{"compound": "β-Ag2Te", "space_group": "P21/c", "method": "r²SCAN", "electrons per atom (filled shells, Ag 4d)": 9.9, "band centre from the Fermi level (filled shells, Ag 4d) [eV]": -4.42, "electrons per atom (filled shells, Te 5s)": 1.9, "band centre from the Fermi level (filled shells, Te 5s) [eV]": -11.52, "electrons per atom (filled shells, Te 5p)": 4.7, "band centre from the Fermi level (filled shells, Te 5p) [eV]": -2.96}
{"compound": "Ti3Mo2C2N3", "space_group": "R3m", "system": "P = 12 GPa", "method": "rSCAN", "computed band gap [eV]": 0.00}
{"compound": "CaMoO4", "space_group": "I4_1/amd", "system": "CB electrons", "method": "r2SCAN+SOC", "highest power factor over relaxation time (300 K) [×10¹⁰ W/(m K² s)]": 4.4, "highest power factor over relaxation time (600 K) [×10¹⁰ W/(m K² s)]": 12, "highest power factor over relaxation time (900 K) [×10¹⁰ W/(m K² s)]": 18}
{"compound": "AgBiF4", "space_group": "P4/mmm", "system": "(101) slab, 13.0 Å slab", "method": "LAK", "surface ionization energy [eV]": 6.66}
{"compound": "SnGe2Se3", "space_group": "P2_1/m", "method": "HSE06", "computed band gap [eV]": 0.45}
{"compound": "β-K2SO4-type Ba2SiO4", "system": "p-type conduction", "method": "HSE06+SOC", "highest power factor over relaxation time (300 K) [×10¹⁰ W/(m K² s)]": 19, "highest power factor over relaxation time (600 K) [×10¹⁰ W/(m K² s)]": 26, "highest power factor over relaxation time (900 K) [×10¹⁰ W/(m K² s)]": 26}
{"compound": "TaFe2Pt", "space_group": "I-4m2", "method": "r²SCAN", "interband ε2 (3 eV)": 23, "interband ε2 (5 eV)": 11}
{"compound": "MnGe2SeTe2", "space_group": "Immm", "method": "PET-OMat-S (machine-learned potential)", "remark": "not the ground state", "volume [Å³/atom]": 25.0}